Simulation summary

Ag4 La1 in Cmcm
functional: PBEsol
unit cell volume (20 atoms): 437.7 Å³
volume per atom: 21.88 Å³

LuCo4B in P6/mmm
functional: PBE
conventional cell volume (12 atoms): 144.5 Å³

Fe6 Ir1 Ru2 in Immm
functional: PBEsol
remark: doubtful
unit cell volume: 208.0 Å³
number of atoms in the cell: 18
volume per atom: 11.55 Å³

ordered Cu<sub>2</sub>GeSe<sub>1.5</sub>S<sub>1.5</sub> in Pm
functional: PBEsol
cell volume V: 247.6 Å³
number of atoms in the cell: 12
volume per atom: 20.63 Å³